DFT results

crystal	space group	method	remark	result
Ba2CN2Br2	C2/m	r²SCAN50	-	unit cell volume (Z = 2) 369.2 Å³
Sc5Ga2O2	Imma	r2SCAN meta-GGA	-	unit cell volume 636.1 Å³; number of formula units Z 4; volume per atom 17.67 Å³
Ba3IrO6	C2/m	DFT (PBEsol)	not the ground state	unit cell volume (Z = 2) 328.2 Å³
CdSc3Ag2	P4/mmm	r2SCAN meta-GGA	-	unit cell volume 123.4 Å³; number of atoms in the cell 6; volume per atom 20.56 Å³
CaZn2Si2	I4/mmm	r2SCAN meta-GGA	-	unit cell volume 178.8 Å³; number of formula units Z 2
KAgMo6S6	P-6	r2SCAN meta-GGA	-	unit cell volume 296.5 Å³; number of atoms in the cell 14
Sb4O7	P-1	MACE-MPA-0+D3(BJ) (machine-learned potential)	-	unit cell volume (22 atoms) 324.8 Å³
NbIr2B2	C2/m	r2SCAN meta-GGA	-	unit cell volume 245.4 Å³; number of formula units Z 4
Sr2Ca3Ir2	P-1	PET-MAD-S 1.6 (machine-learned potential)	-	unit cell volume (7 atoms) 204.1 Å³
Ag2GeTeS2	Cmc21	r2SCAN meta-GGA	-	unit cell volume 606.0 Å³; number of formula units Z 4
Pb2Br2ICl	Pm	r²SCAN+rVV10	-	unit cell volume 216.3 Å³; number of formula units Z 1
Sr2Au3As	Fmmm	r²SCAN+rVV10	-	unit cell volume 1183 Å³; number of atoms in the cell 48
KAgBr2	P-3m1	SevenNet-l3i5 (machine-learned potential)	-	unit cell volume 122.7 Å³; number of atoms in the cell 4; volume per atom 30.68 Å³
TiWO5	I4mm	PET-OMat-S+D3(BJ) (machine-learned potential)	-	unit cell volume (14 atoms) 249.4 Å³; volume per atom 17.81 Å³
Pd2Au4InSn7	P1	PET-OMAD-S (machine-learned potential)	-	unit cell volume 314.3 Å³; number of formula units Z 1
anhydrous carnotite (KUVO6)	-	r²SCAN+rVV10	-	unit cell volume (Z = 4) 551.9 Å³; volume per atom 15.33 Å³
Li2Dy2O(PO4)2	I-42m	r2SCAN meta-GGA	-	unit cell volume (Z = 2) 347.1 Å³
C3H2S3	P1	rev-vdW-DF2	-	unit cell volume 128.5 Å³; number of atoms in the cell 8
SnAg2SbBi2	Cm	DFT (PBEsol)	-	unit cell volume (Z = 2) 321.3 Å³
C3H12AlN	R3m	HSE06+D3(BJ)	-	unit cell volume (hexagonal axes, 51 atoms) 465.2 Å³
Sn5Si3	P-43m	GFN1-xTB (tight binding)	-	unit cell volume 231.6 Å³; number of formula units Z 1
Fe5Ni6Al	Immm	DFT (PBEsol)	-	unit cell volume (24 atoms) 261.5 Å³
SnCN2	R-3m	r2SCAN meta-GGA	-	unit cell volume (hexagonal axes, 12 atoms) 194.8 Å³; volume per atom 16.23 Å³
GdRu2GeC	Cmcm	r2SCAN meta-GGA	-	unit cell volume 314.4 Å³; number of formula units Z 4
Ag2CuSbS4	I-4	HSE06 hybrid DFT	-	unit cell volume (16 atoms) 364.8 Å³
MgScIrSi	F-43m	DFT (PBEsol)	-	unit cell volume (Z = 4) 241.9 Å³
NaIrHgH6	F-43m	r2SCAN meta-GGA	-	unit cell volume 343.4 Å³; number of formula units Z 4
scheelite ThGeO4	-	HSE06 hybrid DFT	-	unit cell volume (24 atoms) 304.3 Å³
Sr4PbS5	I4/m	HSE06 hybrid DFT	-	unit cell volume (Z = 2) 547.1 Å³
CBrN	P4/nmm	vdW-DF3-opt1	-	unit cell volume (6 atoms) 127.9 Å³
Ta4CN3	Cmmm	DFT (PBEsol)	-	unit cell volume (Z = 2) 170.0 Å³
hcp Sr	P63/mmc	DFT (PBEsol)	-	unit cell volume (2 atoms) 104.5 Å³